First-principles data

CoRh4Ga5 (P4/mmm); r2SCAN; Co 3d electron count per atom (filled states): 7.9; centre of gravity of the occupied Co 3d states with respect to the Fermi energy: -2.02 eV; Rh 4d electron count per atom (filled states): 8.4; centre of gravity of the occupied Rh 4d states with respect to the Fermi energy: -3.15 eV; Ga 4s electron count per atom (filled states): 1.0; centre of gravity of the occupied Ga 4s states with respect to the Fermi energy: -8.13 eV
ZnRh5Ti2B2 (P4/mbm, tetragonal); r2SCAN; B 2p electron count per atom (filled states): 2.5; centre of gravity of the occupied B 2p states with respect to the Fermi energy: -4.91 eV
KAs4O6I (P6/mmm); r2SCAN+rVV10; K 3p electron count per atom (filled states): 6.0; occupied K 3p band center relative to the valence band maximum: -12.56 eV; As 4s electron count per atom (filled states): 1.4; occupied As 4s band center relative to the valence band maximum: -7.96 eV; As 4p electron count per atom (filled states): 1.8; occupied As 4p band center relative to the valence band maximum: -4.94 eV
Os2CaP2 (I4/mmm, tetragonal); r2SCAN; Os 5d electron count per atom (filled states): 7.2; centre of gravity of the occupied Os 5d states with respect to the Fermi energy: -3.32 eV; P 3p electron count per atom (filled states): 3.5; centre of gravity of the occupied P 3p states with respect to the Fermi energy: -5.65 eV
La8Ag2Zn (C2/m); r2SCAN; Zn 3d electron count per atom (filled states): 9.9; centre of gravity of the occupied Zn 3d states with respect to the Fermi energy: -7.18 eV
Al3CuMg (P2_1/m, monoclinic); r2SCAN; Cu 3d electron count per atom (filled states): 9.7; centre of gravity of the occupied Cu 3d states with respect to the Fermi energy: -4.21 eV; Al 3p electron count per atom (filled states): 2.4; centre of gravity of the occupied Al 3p states with respect to the Fermi energy: -4.19 eV
GaMgTlF6 (Imma, orthorhombic); r2SCAN; Tl 6s electron count per atom (filled states): 1.9; occupied Tl 6s band center relative to the valence band maximum: -1.29 eV; Tl 6p electron count per atom (filled states): 0.3; occupied Tl 6p band center relative to the valence band maximum: -1.96 eV; Ga 4s electron count per atom (filled states): 0.4; occupied Ga 4s band center relative to the valence band maximum: -5.55 eV
GaVTaC (P6_3mc, hexagonal); r2SCAN; Ta 5d electron count per atom (filled states): 3.9; centre of gravity of the occupied Ta 5d states with respect to the Fermi energy: -3.59 eV; V 3d electron count per atom (filled states): 3.9; centre of gravity of the occupied V 3d states with respect to the Fermi energy: -2.67 eV; Ga 4s electron count per atom (filled states): 1.1; centre of gravity of the occupied Ga 4s states with respect to the Fermi energy: -6.69 eV
BaP (C2/m); r2SCAN+rVV10; Ba 5p electron count per atom (filled states): 6.0; occupied Ba 5p band center relative to the valence band maximum: -13.96 eV; P 3p electron count per atom (filled states): 4.5; occupied P 3p band center relative to the valence band maximum: -2.61 eV
Zn12CuHf3 (P4/mmm, tetragonal); r2SCAN; Hf 5d electron count per atom (filled states): 4.1; centre of gravity of the occupied Hf 5d states with respect to the Fermi energy: -1.91 eV; Cu 3d electron count per atom (filled states): 9.8; centre of gravity of the occupied Cu 3d states with respect to the Fermi energy: -3.55 eV; Zn 3d electron count per atom (filled states): 10; centre of gravity of the occupied Zn 3d states with respect to the Fermi energy: -7.39 eV
C14H8ClCuN4 (P2/c); r2SCAN+rVV10; Cu 3d electron count per atom (filled states): 9.7; occupied Cu 3d band center relative to the valence band maximum: -1.21 eV; C 2p electron count per atom (filled states): 2.4; occupied C 2p band center relative to the valence band maximum: -6.75 eV; N 2p electron count per atom (filled states): 3.3; occupied N 2p band center relative to the valence band maximum: -5.81 eV
PtNb3N (Cmcm, orthorhombic); r2SCAN; Nb 4d electron count per atom (filled states): 4.0; centre of gravity of the occupied Nb 4d states with respect to the Fermi energy: -2.84 eV; Pt 5d electron count per atom (filled states): 8.8; centre of gravity of the occupied Pt 5d states with respect to the Fermi energy: -4.22 eV; N 2p electron count per atom (filled states): 4.0; centre of gravity of the occupied N 2p states with respect to the Fermi energy: -6.20 eV
CuAg2Zn4 (P1); r2SCAN; Cu 3d electron count per atom (filled states): 9.8; centre of gravity of the occupied Cu 3d states with respect to the Fermi energy: -3.33 eV; Ag 4d electron count per atom (filled states): 9.9; centre of gravity of the occupied Ag 4d states with respect to the Fermi energy: -5.41 eV; Zn 3d electron count per atom (filled states): 10; centre of gravity of the occupied Zn 3d states with respect to the Fermi energy: -7.81 eV
Zn4Au3PdBa2 (P-4m2, tetragonal); r2SCAN; Zn 3d electron count per atom (filled states): 10; centre of gravity of the occupied Zn 3d states with respect to the Fermi energy: -7.49 eV
BaNpO2(PO4)·H2O (P2_1/c, monoclinic); r2SCAN+U; Ba 5p electron count per atom (filled states): 5.9; occupied Ba 5p band center relative to the valence band maximum: -11.28 eV; Np 6d electron count per atom (filled states): 1.6; occupied Np 6d band center relative to the valence band maximum: -4.12 eV; Np 5f electron count per atom (filled states): 3.8; occupied Np 5f band center relative to the valence band maximum: -1.15 eV
HfYGe4 (Amm2, orthorhombic); r2SCAN; Y 4d electron count per atom (filled states): 2.2; centre of gravity of the occupied Y 4d states with respect to the Fermi energy: -2.57 eV; Hf 5d electron count per atom (filled states): 3.2; centre of gravity of the occupied Hf 5d states with respect to the Fermi energy: -2.74 eV; Ge 4s electron count per atom (filled states): 1.4; centre of gravity of the occupied Ge 4s states with respect to the Fermi energy: -8.57 eV
Li5NbO5 (C2/m); r2SCAN; Nb 4d electron count per atom (filled states): 2.6; occupied Nb 4d band center relative to the valence band maximum: -3.54 eV; O 2p electron count per atom (filled states): 5.2; occupied O 2p band center relative to the valence band maximum: -1.82 eV
NpY2K2Se6 (C2/m, monoclinic); r2SCAN+rVV10; Se 4p electron count per atom (filled states): 4.7; occupied Se 4p band center relative to the valence band maximum: -1.50 eV
HgP2H4 (Cc); r2SCAN; Hg 5d electron count per atom (filled states): 10; occupied Hg 5d band center relative to the valence band maximum: -4.90 eV; P 3p electron count per atom (filled states): 3.4; occupied P 3p band center relative to the valence band maximum: -3.30 eV; H 1s electron count per atom (filled states): 0.9; occupied H 1s band center relative to the valence band maximum: -5.07 eV
NaCu2Se2O10H2 (C2/m, monoclinic); r2SCAN; O 2p electron count per atom (filled states): 4.9; occupied O 2p band center relative to the valence band maximum: -3.50 eV
AuS3O9F3 (P21/c); r2SCAN+rVV10; Au 5d electron count per atom (filled states): 8.9; occupied Au 5d band center relative to the valence band maximum: -3.15 eV; S 3p electron count per atom (filled states): 1.3; occupied S 3p band center relative to the valence band maximum: -6.22 eV; O 2p electron count per atom (filled states): 4.8; occupied O 2p band center relative to the valence band maximum: -2.91 eV
ZnNiZrMg (F-43m, cubic); r2SCAN; Zr 4d electron count per atom (filled states): 3.8; centre of gravity of the occupied Zr 4d states with respect to the Fermi energy: -1.89 eV; Ni 3d electron count per atom (filled states): 8.9; centre of gravity of the occupied Ni 3d states with respect to the Fermi energy: -1.69 eV; Zn 3d electron count per atom (filled states): 9.9; centre of gravity of the occupied Zn 3d states with respect to the Fermi energy: -7.42 eV
Mn3Pd2Te8 (C2/m); r2SCAN+rVV10; Mn 3d electron count per atom (filled states): 5.5; centre of gravity of the occupied Mn 3d states with respect to the Fermi energy: -3.47 eV; Pd 4d electron count per atom (filled states): 9.2; centre of gravity of the occupied Pd 4d states with respect to the Fermi energy: -3.48 eV; Te 5s electron count per atom (filled states): 1.9; centre of gravity of the occupied Te 5s states with respect to the Fermi energy: -11.51 eV
FeSbTe (P2_1/c, monoclinic); r2SCAN; Fe 3d electron count per atom (filled states): 7.0; centre of gravity of the occupied Fe 3d states with respect to the Fermi energy: -2.20 eV; Sb 5s electron count per atom (filled states): 1.7; centre of gravity of the occupied Sb 5s states with respect to the Fermi energy: -9.65 eV; Sb 5p electron count per atom (filled states): 3.3; centre of gravity of the occupied Sb 5p states with respect to the Fermi energy: -3.52 eV
Al3Cr4W2C3 (C2/c, monoclinic); r2SCAN; W 5d electron count per atom (filled states): 4.9; centre of gravity of the occupied W 5d states with respect to the Fermi energy: -3.93 eV; Cr 3d electron count per atom (filled states): 5.1; centre of gravity of the occupied Cr 3d states with respect to the Fermi energy: -2.67 eV; Al 3p electron count per atom (filled states): 2.2; centre of gravity of the occupied Al 3p states with respect to the Fermi energy: -4.02 eV
In12PdLa3 (P4/mmm, tetragonal); r2SCAN; In 5s electron count per atom (filled states): 1.1; centre of gravity of the occupied In 5s states with respect to the Fermi energy: -5.15 eV; In 5p electron count per atom (filled states): 1.8; centre of gravity of the occupied In 5p states with respect to the Fermi energy: -2.87 eV
Rh5Fe2Ge (Pbam, orthorhombic); r2SCAN; Ge 4p electron count per atom (filled states): 2.8; centre of gravity of the occupied Ge 4p states with respect to the Fermi energy: -4.63 eV
NiRhBO5 (P-1); r2SCAN+U; O 2p electron count per atom (filled states): 4.9; centre of gravity of the occupied O 2p states with respect to the Fermi energy: -3.95 eV
Sn5InMg4 (P4/mmm, tetragonal); r2SCAN; Sn 5p electron count per atom (filled states): 3.1; centre of gravity of the occupied Sn 5p states with respect to the Fermi energy: -3.04 eV
MgMnP2O7 (P21/c); r2SCAN+U; Mn 3d electron count per atom (filled states): 5.2; occupied Mn 3d band center relative to the valence band maximum: -2.02 eV; P 3p electron count per atom (filled states): 1.1; occupied P 3p band center relative to the valence band maximum: -6.56 eV; O 2p electron count per atom (filled states): 5.1; occupied O 2p band center relative to the valence band maximum: -4.15 eV
Sn2AlMgBa (I-4m2, tetragonal); r2SCAN; Sn 5p electron count per atom (filled states): 3.5; centre of gravity of the occupied Sn 5p states with respect to the Fermi energy: -2.47 eV
Zr4Sb2AsP (P-3m1, trigonal); r2SCAN; Zr 4d electron count per atom (filled states): 3.2; centre of gravity of the occupied Zr 4d states with respect to the Fermi energy: -2.72 eV; Sb 5s electron count per atom (filled states): 1.5; centre of gravity of the occupied Sb 5s states with respect to the Fermi energy: -9.72 eV; Sb 5p electron count per atom (filled states): 3.7; centre of gravity of the occupied Sb 5p states with respect to the Fermi energy: -2.94 eV